According to r2SCAN+U, Fr3V3O8 (P-3m1) has an electron mass (in the ab plane) of 32 m_e. According to r2SCAN+U, Li$_{2}$Tl$_{2}$NiF$_{6}$ (R$\bar{3}$m) has an electron mass (in the ab plane) of 0.75 m_e and an electron mass (along c) of 0.60 m_e. At the r2SCAN+U level, ordered Na$_{0.5}$Li$_{0.5}$FeSi$_{2}$O$_{6}$ (C2) shows an electron mass (along c) of 16 m_e. According to r2SCAN+rVV10, NdBrF2 (R-3m) has an electron mass (in the ab plane) of 2.0 m_e and an electron mass (along c) of 3.7 m_e.